Computed values

## CuAu-ordered In₀.₅Al₀.₅As
r²SCAN+rVV10, quasi-harmonic to first order, at constant pressure, with the electrons' part, if any results
C_p(300 K) from r2SCAN: 46.0 J/(mol K)

## chalcopyrite silver aluminum telluride (AgAlTe2)
r²SCAN+rVV10, quasi-harmonic to first order, at constant pressure, with the electrons' part, if any results
C_p(300 K) from r2SCAN: 94.8 J/(mol K)